Computed values

We ran r²SCAN+rVV10 shifted to the HSE06 gap on SrCa2Te3 in Immm and found that its refractive index at long wavelengths is 2.39, its electronic permittivity is 5.72, its refractive index at 589 nm is 2.57, its birefringence at long wavelengths is 0.002, its birefringence at 589 nm is 0.003 and its onset of direct absorption at 1 per μm is 3.30 eV.